Simulation summary

Q: What does r2SCAN+U give for FeTaO4 (iron(III) tantalate) in P2/c?
A: The Neel temperature is 49 K, the mean field temperature is 66 K, the Curie Weiss temperature is -59 K, the magnon bandwidth is 8.1 meV, the fastest magnon speed is 5.0 km/s and the slowest magnon speed is 0.96 km/s.
In experiments on FeTaO4 (P42/mnm), the Néel temperature is 180 K and the Curie-Weiss temperature is -456 K.

Q: What does r2SCAN+U give for Sr2CrO3Cl in P4/nmm?
A: The Neel temperature is 16 K, the mean field temperature is 41 K, the Curie Weiss temperature is -59 K, the magnon bandwidth is 7.4 meV and the fastest magnon speed is 2.9 km/s.

Q: What does r2SCAN+U give for Cs2Cu2NiF6 in C2/m?
A: The Neel temperature is 8.1 K, the mean field temperature is 11 K, the Curie Weiss temperature is -14 K, the magnon bandwidth is 3.3 meV, the fastest magnon speed is 2.4 km/s and the slowest magnon speed is 1.1 km/s.

Task: estimate the r2SCAN meta-GGA result for CsLaMnS3 in Cmcm.
Answer: Neel temperature 35 K, mean field temperature 175 K, Curie Weiss temperature -236 K, magnon bandwidth 22 meV, fastest magnon speed 14 km/s and slowest magnon speed 0.80 km/s

Q: What does r2SCAN meta-GGA give for FeNiGe4 in I4/mcm (remark: The state that began with all its spins parallel has lost its moments, and lies 104 meV per spin above this order in r2SCAN, which is far less than parallel spins do in the model. So its spins don't follow the model, and none of these values can be relied on)?
A: The Neel temperature is 543 K, the mean field temperature is 747 K, the Curie Weiss temperature is -930 K, the magnon bandwidth is 268 meV, the fastest magnon speed is 150 km/s and the slowest magnon speed is 83 km/s.

Q: What does r2SCAN meta-GGA give for V2WMn in P4/mmm?
A: The Neel temperature is 1610 K, the mean field temperature is 2230 K, the Curie Weiss temperature is -2980 K, the magnon bandwidth is 795 meV, the fastest magnon speed is 210 km/s and the slowest magnon speed is 130 km/s.

Q: What does r2SCAN meta-GGA give for PdHfF6 in R-3?
A: The Neel temperature is 16 K, the mean field temperature is 21 K, the Curie Weiss temperature is -22 K, the magnon bandwidth is 5.8 meV and the fastest magnon speed is 4.0 km/s.

Task: estimate the r2SCAN meta-GGA result for Bi2FeGaO6 in Cm.
Answer: Neel temperature 139 K, mean field temperature 416 K, Curie Weiss temperature -426 K, magnon bandwidth 45 meV, fastest magnon speed 25 km/s and slowest magnon speed 6.6 km/s

Task: estimate the r2SCAN+U result for FeIn(AsO4)2 in I-4m2.
Answer: Neel temperature 47 K, mean field temperature 80 K, Curie Weiss temperature -78 K, magnon bandwidth 8.6 meV, fastest magnon speed 5.9 km/s and slowest magnon speed 1.3 km/s

Task: estimate the r2SCAN meta-GGA result for Ti3Rh2Pt in P4/mmm.
Answer: Neel temperature 123 K, mean field temperature 254 K, Curie Weiss temperature 236 K and magnon bandwidth 535 meV

Q: What does r2SCAN+U give for rhombohedral iron chlorine boracite?
A: The Neel temperature is 8.6 K, the mean field temperature is 11 K, the Curie Weiss temperature is -9.7 K, the magnon bandwidth is 1.6 meV and the fastest magnon speed is 0.73 km/s.
In experiments on it, the Néel temperature is 11.5 K.

Task: estimate the r2SCAN meta-GGA result for ZrVAs in I4/mmm (remark: The state that began with all its spins parallel has lost its moments, and lies 34 meV per spin above this order in r2SCAN, which is far less than parallel spins do in the model. So its spins don't follow the model, and none of these values can be relied on).
Answer: Neel temperature 691 K, mean field temperature 1120 K, magnon bandwidth 633 meV and fastest magnon speed 160 km/s

Q: What does r2SCAN+U+rVV10 give for Fe2InBr8 in Cm?
A: The Neel temperature is 28 K, the mean field temperature is 39 K, the Curie Weiss temperature is -17 K, the magnon bandwidth is 5.4 meV, the fastest magnon speed is 2.6 km/s and the slowest magnon speed is 1.5 km/s.

Q: What does r2SCAN meta-GGA give for HfZrFe2 in P4/mmm?
A: The Neel temperature is 488 K, the mean field temperature is 572 K, the Curie Weiss temperature is 220 K and the slowest magnon speed is 41 km/s.

Task: estimate the r2SCAN meta-GGA result for Na2Ca2IrO6 in C2/m.
Answer: Neel temperature 35 K, mean field temperature 52 K, Curie Weiss temperature -74 K, magnon bandwidth 11 meV, fastest magnon speed 6.5 km/s and slowest magnon speed 2.0 km/s

Task: estimate the r2SCAN meta-GGA result for Ba2Pb2YCu3O8 in P222_1.
Answer: Neel temperature 210 K, mean field temperature 366 K, Curie Weiss temperature -329 K, magnon bandwidth 439 meV and fastest magnon speed 140 km/s

Task: estimate the r2SCAN meta-GGA result for Pd3InO6 in Cmmm.
Answer: Neel temperature 55 K, mean field temperature 89 K, Curie Weiss temperature 70 K and magnon bandwidth 269 meV

Q: What does r2SCAN meta-GGA give for TlMnRuO6 in P312?
A: The Neel temperature is 66 K, the mean field temperature is 163 K and the Curie Weiss temperature is -217 K.

Q: What does r2SCAN meta-GGA give for Y2MnN3 in Immm?
A: The Neel temperature is 474 K, the mean field temperature is 1100 K, the Curie Weiss temperature is -1160 K, the magnon bandwidth is 167 meV and the fastest magnon speed is 69 km/s.

Q: What does r2SCAN+U+rVV10 give for VO(SeO3)·H2O in P-1 (remark: Some of its fitted couplings may be false, so none of these values can be relied on)?
A: The Neel temperature is 4.2 K, the mean field temperature is 7.5 K, the Curie Weiss temperature is 0.14 K, the magnon bandwidth is 5.3 meV, the fastest magnon speed is 1.5 km/s and the slowest magnon speed is 0.31 km/s.

Q: What does r2SCAN+U give for Cs2LiMoF6 in Fm-3m?
A: The Neel temperature is 0.18 K, the mean field temperature is 0.57 K and the Curie Weiss temperature is -1.7 K.

Task: estimate the r2SCAN+U result for CaGa2VO6 in C2/c.
Answer: Neel temperature 1.6 K, mean field temperature 2.7 K, Curie Weiss temperature -0.15 K, magnon bandwidth 2.1 meV, fastest magnon speed 0.47 km/s and slowest magnon speed 0.26 km/s

Q: What does r2SCAN+U give for Co5AlO8 in R-3m?
A: The Neel temperature is 41 K, the mean field temperature is 65 K, the Curie Weiss temperature is -65 K, the magnon bandwidth is 16 meV and the fastest magnon speed is 5.5 km/s.
Measurements on Co2.5Al0.5O4 (alloy, spinel, Fd-3m) find a Néel temperature of 38 K and a Curie-Weiss temperature of -40 K.

Q: What does r2SCAN meta-GGA give for CaRh2As2 in I4/mmm?
A: The Neel temperature is 109 K, the mean field temperature is 158 K, the Curie Weiss temperature is 136 K and the magnon bandwidth is 403 meV.

Q: What does r2SCAN+U+rVV10 give for RbFe2Br6 in C2?
A: The Neel temperature is 34 K, the mean field temperature is 87 K, the Curie Weiss temperature is -91 K, the magnon bandwidth is 10 meV, the fastest magnon speed is 4.5 km/s and the slowest magnon speed is 1.7 km/s.

Q: What does r2SCAN+U give for MnTi2GeO6 in R3?
A: The Neel temperature is 1.3 K, the mean field temperature is 3.0 K and the Curie Weiss temperature is -5.7 K.

Q: What does r2SCAN meta-GGA give for PbFePtO6 in P-3?
A: The Neel temperature is 57 K, the mean field temperature is 75 K, the Curie Weiss temperature is -75 K, the magnon bandwidth is 13 meV, the fastest magnon speed is 8.8 km/s and the slowest magnon speed is 4.9 km/s.

Task: estimate the r2SCAN+rVV10 result for NiVSe2 in P2_1/c.
Answer: Neel temperature 109 K, mean field temperature 213 K, Curie Weiss temperature 99 K, magnon bandwidth 204 meV and fastest magnon speed 25 km/s

Q: What does r2SCAN+U+rVV10 give for Sn2VCl6 in P2_1/c?
A: The Neel temperature is 1.1 K, the mean field temperature is 1.5 K, the Curie Weiss temperature is -0.91 K, the magnon bandwidth is 0.35 meV, the fastest magnon speed is 0.17 km/s and the slowest magnon speed is 0.08 km/s.